{"formula": "BaYAgSe3", "sg": "Cmcm", "case": "Zr on Y's site", "xc": "r²SCAN+rVV10 with HSE06 band edges", "remark": "further charges may be stable", "number of unpaired spins in charge state +1": 0.00, "number of unpaired spins in charge state 0": 1}
{"formula": "LiNb3O8", "sg": "Cmcm", "case": "Li on Nb's site, site 4c at 0 0.26 0.25", "xc": "r²SCAN with HSE06 band edges", "number of unpaired spins in charge state 0": 2, "number of unpaired spins in charge state -1": 1, "number of unpaired spins in charge state -2": 0.00, "number of unpaired spins in charge state -4": 0.00}
{"formula": "AgAlGe2O6", "sg": "C2/c, No. 15", "case": "Al-on-Ge antisite (Al_Ge)", "xc": "r²SCAN with HSE06 band edges", "remark": "further charges may be stable", "number of unpaired spins in charge state 0": 1, "number of unpaired spins in charge state -1": 0.00}
{"formula": "La3CuGeSe7", "sg": "P63, No. 173", "case": "vacancy on the La sublattice (V_La)", "xc": "r²SCAN+rVV10 with HSE06 band edges", "remark": "further charges may be stable", "number of unpaired spins in charge state +1": 0.00, "number of unpaired spins in charge state -2": 1, "number of unpaired spins in charge state -3": 0.00}
{"formula": "YMo2SbO9", "sg": "C2/c, No. 15", "case": "Cr-for-Mo substitution (Cr_Mo), Wyckoff position 8f (0.25, 0.19, 0.7)", "xc": "r²SCAN with HSE06 band edges", "remark": "further charges may be stable", "number of unpaired spins in charge state 0": 0.00, "number of unpaired spins in charge state -1": 1, "number of unpaired spins in charge state -2": 2}
{"formula": "Ba(AsF6)F", "sg": "P-1, No. 2", "case": "K-for-Ba substitution (K_Ba)", "xc": "r²SCAN with HSE06 band edges", "number of unpaired spins in charge state +1": 0.00, "number of unpaired spins in charge state 0": 1, "number of unpaired spins in charge state -1": 0.00}
{"formula": "La3Mo4O16F", "sg": "P-1", "case": "Zr on La's site, site 2i at 0.22 0.72 0.38", "xc": "r²SCAN with HSE06 band edges", "remark": "further charges may be stable", "number of unpaired spins in charge state +1": 0.00, "number of unpaired spins in charge state 0": 1}
{"formula": "ordered Mg0.25Cd0.75Te", "sg": "P-43m, No. 215", "case": "vacancy on the Cd sublattice (V_Cd)", "xc": "r²SCAN+rVV10 with HSE06 band edges", "remark": "further charges may be stable", "number of unpaired spins in charge state +2": 0.00, "number of unpaired spins in charge state -1": 1, "number of unpaired spins in charge state -2": 0.00}
{"formula": "CaAl2SiO6", "sg": "Cc, No. 9", "case": "F-for-O substitution (F_O), position 4a, x/a = 0.37, y/b = 0.22, z/c = 0.08", "xc": "r²SCAN with HSE06 band edges", "number of unpaired spins in charge state +1": 0.00, "number of unpaired spins in charge state 0": 1, "number of unpaired spins in charge state -1": 0.00}
{"formula": "K2LiAlH6", "sg": "R-3m, No. 166", "case": "H self-interstitial (H_i)", "xc": "r²SCAN with HSE06 band edges", "number of unpaired spins in charge state +1": 0.00, "number of unpaired spins in charge state 0": 1, "number of unpaired spins in charge state -1": 0.00}
{"formula": "KLaTe2", "sg": "R-3m, No. 166", "case": "La self-interstitial (La_i)", "xc": "r²SCAN+rVV10 with HSE06 band edges", "remark": "further charges may be stable", "number of unpaired spins in charge state +3": 0.00, "number of unpaired spins in charge state +2": 1, "number of unpaired spins in charge state +1": 2}
{"formula": "orthorhombic LaS2", "case": "O-for-S substitution (O_S), Wyckoff 8d, x = 0.13, y = 0.57, z = 0.24", "xc": "r²SCAN with HSE06 band edges", "number of unpaired spins in charge state +1": 1, "number of unpaired spins in charge state 0": 0.00}
{"formula": "Ba2GeTe2Se2", "sg": "P21/m, No. 11", "case": "vacancy on the Ba sublattice (V_Ba), Wyckoff 2e, x = 0.23, y = 0.25, z = 0.56", "xc": "r²SCAN+rVV10 with HSE06 band edges", "number of unpaired spins in charge state 0": 0.00, "number of unpaired spins in charge state -1": 1, "number of unpaired spins in charge state -2": 0.00}
{"formula": "BiGaTeO6", "sg": "P312", "case": "Cr on Ga's site", "xc": "r²SCAN with HSE06 band edges", "remark": "further charges may be stable", "number of unpaired spins in charge state +2": 1, "number of unpaired spins in charge state +1": 2, "number of unpaired spins in charge state 0": 3, "number of unpaired spins in charge state -2": 3}
{"formula": "α′-Ga2S3", "sg": "Cc, No. 9", "case": "vacancy on the S sublattice (V_S), position 4a, x/a = 0.2, y/b = 0.09, z/c = 0.63", "xc": "r²SCAN with HSE06 band edges", "number of unpaired spins in charge state +2": 0.00, "number of unpaired spins in charge state 0": 0.00, "number of unpaired spins in charge state -1": 1, "number of unpaired spins in charge state -2": 0.00}
{"formula": "AgNO3", "sg": "R3c, No. 161", "case": "Sr-for-Ag substitution (Sr_Ag)", "xc": "r²SCAN with HSE06 band edges", "number of unpaired spins in charge state +1": 0.00, "number of unpaired spins in charge state 0": 1, "number of unpaired spins in charge state -1": 0.00}
{"formula": "sulvanite Cu3VS4", "sg": "P-43m", "case": "N on S's site", "xc": "r²SCAN with HSE06 band edges", "remark": "further charges may be stable", "number of unpaired spins in charge state 0": 1, "number of unpaired spins in charge state -1": 0.00}
{"formula": "CuNbO3", "sg": "C2/m, No. 12", "case": "Nb-on-Cu antisite (Nb_Cu), at (x, y, z) = (0, 0.15, 0), Wyckoff 4g", "xc": "r²SCAN with HSE06 band edges", "remark": "further charges may be stable", "number of unpaired spins in charge state +4": 0.00, "number of unpaired spins in charge state +3": 1, "number of unpaired spins in charge state +2": 2}
{"formula": "BaCaGa4O8", "sg": "Imm2", "case": "Ga vacancy", "xc": "r²SCAN with HSE06 band edges", "number of unpaired spins in charge state +3": 0.00, "number of unpaired spins in charge state +2": 1, "number of unpaired spins in charge state +1": 0.00, "number of unpaired spins in charge state -1": 0.00, "number of unpaired spins in charge state -2": 1, "number of unpaired spins in charge state -3": 0.00}
{"formula": "Cu2MgTiS4", "sg": "I-42m, No. 121", "case": "F-for-S substitution (F_S)", "xc": "r²SCAN with HSE06 band edges", "remark": "further charges may be stable", "number of unpaired spins in charge state +1": 0.00, "number of unpaired spins in charge state 0": 1}
{"formula": "AgBSe2", "sg": "I-42d, No. 122", "case": "As-for-Se substitution (As_Se)", "xc": "r²SCAN with HSE06 band edges", "number of unpaired spins in charge state 0": 1, "number of unpaired spins in charge state -1": 0.00}
{"formula": "InP", "case": "Zn at an interstitial site (Zn_i)", "xc": "r²SCAN+rVV10 with HSE06 band edges", "remark": "further charges may be stable", "number of unpaired spins in charge state +2": 0.00, "number of unpaired spins in charge state +1": 1}
{"formula": "wurtzite ZnSe", "sg": "P63mc, No. 186", "case": "Zn self-interstitial (Zn_i)", "xc": "r²SCAN with HSE06 band edges", "remark": "further charges may be stable", "number of unpaired spins in charge state +2": 0.00, "number of unpaired spins in charge state +1": 1, "number of unpaired spins in charge state 0": 0.00}
{"formula": "Sc2TeSe2", "sg": "Immm, No. 71", "case": "Mn-for-Sc substitution (Mn_Sc)", "xc": "r²SCAN+rVV10 with HSE06 band edges", "number of unpaired spins in charge state 0": 4, "number of unpaired spins in charge state -1": 5}
{"formula": "rhombohedral WS2", "case": "W-on-S antisite (W_S), position 3a, x/a = 0, y/b = 0, z/c = 0.42", "xc": "r²SCAN+rVV10 with HSE06 band edges", "remark": "further charges may be stable", "number of unpaired spins in charge state +1": 1, "number of unpaired spins in charge state -1": 1}
{"formula": "Pb3GeO5", "sg": "P21, No. 4", "case": "Tl-for-Pb substitution (Tl_Pb), position 2a, x/a = 0.01, y/b = 0, z/c = 0.02", "xc": "r²SCAN with HSE06 band edges", "number of unpaired spins in charge state +1": 0.00, "number of unpaired spins in charge state 0": 1, "number of unpaired spins in charge state -1": 0.00}
{"formula": "FeSi2", "sg": "Cmce, No. 64", "case": "In-for-Si substitution (In_Si), at (x, y, z) = (0.13, 0.23, 0.45), Wyckoff 16g", "xc": "r²SCAN with HSE06 band edges", "number of unpaired spins in charge state 0": 1, "number of unpaired spins in charge state -1": 0.00}
{"formula": "yavapaiite-type BaHf(PO4)2", "case": "Ba self-interstitial (Ba_i)", "xc": "r²SCAN with HSE06 band edges", "remark": "further charges may be stable", "number of unpaired spins in charge state +2": 0.00, "number of unpaired spins in charge state +1": 1}
{"formula": "Sr2CaBN3", "sg": "P4/mmm, No. 123", "case": "Si-for-B substitution (Si_B)", "xc": "r²SCAN with HSE06 band edges", "remark": "further charges may be stable", "number of unpaired spins in charge state 0": 1, "number of unpaired spins in charge state -1": 0.00, "number of unpaired spins in charge state -2": 1}
{"formula": "MgZrIrIn", "sg": "F-43m, No. 216", "case": "C-for-In substitution (C_In)", "xc": "r²SCAN with HSE06 band edges", "number of unpaired spins in charge state 0": 1, "number of unpaired spins in charge state -1": 0.00}
{"formula": "Zn3SeS2", "sg": "Cc, No. 9", "case": "Ni-for-Zn substitution (Ni_Zn), position 4a, x/a = 0.02, y/b = 0.41, z/c = 0.01", "xc": "r²SCAN with HSE06 band edges", "number of unpaired spins in charge state +1": 3, "number of unpaired spins in charge state 0": 2, "number of unpaired spins in charge state -1": 1}
{"formula": "ordered MgBr0.5Cl1.5", "sg": "R-3m, No. 166", "case": "S-for-Cl substitution (S_Cl)", "xc": "r²SCAN+rVV10 with HSE06 band edges", "number of unpaired spins in charge state +3": 0.00, "number of unpaired spins in charge state +1": 0.00, "number of unpaired spins in charge state 0": 1, "number of unpaired spins in charge state -1": 0.00}